DFT-PBE run on Ag (space group Fm-3m) finished: unit-cell volume = 71.19 Å³, number of atoms in the cell = 4
r²SCAN+D4 run on GaSb (space group Cmc21) finished: unit-cell volume (Z = 4) = 227.5 Å³
rigid-ion Morse (force field) run on cubic BaZrO3 (space group Pm-3m) finished: unit-cell volume = 73.89 Å³, number of formula units Z = 1
r²SCAN+U run on Ti2O3 (space group C2/c) finished: unit-cell volume = 214.2 Å³, number of formula units Z = 4
HSE06+D3 run on AlOBr (space group Pmmn) finished: unit-cell volume = 95.94 Å³, number of formula units Z = 2
DFT-HSE06 run on Pb7Se6Te (space group R3m) finished: unit-cell volume (hexagonal axes, 42 atoms) = 1664 Å³
DFT-PBEsol run on BaNiPb3 (space group I4mm) finished: unit-cell volume (Z = 2) = 272.7 Å³
DFT-r2SCAN run on ZrTa2B6 (space group P6/mmm) finished: unit-cell volume = 85.05 Å³, number of formula units Z = 1